[DFT-r2SCAN] ReB2-type B2W in P63/mmc: smallest principal value of the phonon-limited resistivity tensor at 300 K = 6.30 μΩ cm, electrical resistivity anisotropy ratio (max/min) = 2.51, phonon-limited resistivity at 77 K from the Ziman formula (r2SCAN) = 0.99 μΩ cm, temperature coefficient of the phonon-limited resistivity at 300 K in r2SCAN = 0.47 % per K, τ_Drude (300 K, r2SCAN) = 37.7 fs, Drude plasma frequency calculated with r2SCAN = 3.51 eV
[DFT-PBEsol] Al5W in P6322: smallest principal value of the phonon-limited resistivity tensor at 300 K = 9.91 μΩ cm, electrical resistivity anisotropy ratio (max/min) = 1.52, electron-phonon resistivity at 77 K in the Ziman approximation = 1.16 μΩ cm, phonon-limited TCR at 300 K = 0.403 % per K, τ_Drude(300 K) = 28.5 fs, unscreened plasma energy ħω_p calculated with the PBEsol functional = 3.92 eV